Computed values

At the optB88-vdW level, CaZn2P2 (P-3m1, no. 164) (+4.5% [11-20] uniaxial strain, lateral dimensions fixed) shows a strain energy Es of 16.15 meV per atom and a σ_uniaxial (tensile > 0) of 5.507 GPa.

According to Stillinger-Weber (force field), wurtzite ZnTe (P63mc) (+3.6% shear strain between [11-20] and [0001]) has a strain energy Es of 2.143 meV per atom and a shear stress of 0.679 GPa.

At the DFT-r2SCAN level, bcc tungsten ([110] axis strained uniaxially by +2.25%) (remark: doubtful) shows a strain energy Es of 8.532 meV per atom.

At the DFT-PBEsol level, In5P2As2Sb (Cm) (+0.8% uniaxial strain along [100]) shows a strain energy Es of 0.479 meV per atom and a σ_uniaxial (tensile > 0) of 0.682 GPa.

At the DFT-r2SCAN level, Ca2SnF8 (C2/m, no. 12) ([010]–[001] shear strain: +1.5%) shows a strain energy Es of 0.156 meV per atom and a shear stress of 0.240 GPa.

At the DFT-r2SCAN level, Ca3WO6 (C2/m) (+3% uniaxial strain along [100], other dimensions held) shows a strain energy Es of 8.110 meV per atom and a σ_uniaxial (tensile > 0) of 6.403 GPa.

At the DFT-r2SCAN level, Na3Ag3Sb2 (R-3m, no. 166) ([0001] axis strained uniaxially by -1%) shows a strain energy Es of 0.332 meV per atom and a σ_uniaxial (tensile > 0) of -0.414 GPa.

According to MACE-MPA-0 (machine-learned potential), TaTi2SiC4 (P3m1, no. 156) ([0001] axis strained uniaxially by -0.8%) has a strain energy Es of 0.490 meV per atom and a σ_uniaxial (tensile > 0) of -1.511 GPa.